| Crystal | System | Method | Remark | Vertical CTL (0 → +1) vs. VBM [eV] | Vertical transition level (0 → +1), depth below the conduction band minimum [eV] | Vertical CTL (-1 → 0) vs. VBM [eV] | Vertical transition level (-1 → 0), depth below the conduction band minimum [eV] |
|---|---|---|---|---|---|---|---|
| a-Al0.2857Mg0.1429O0.5714 | Cu interstitial (Cu_i), mean over sites | HSE06 | this method missed its lab check; a learned potential made the glass | 2.64 | 2.54 | 2.51 | 2.66 |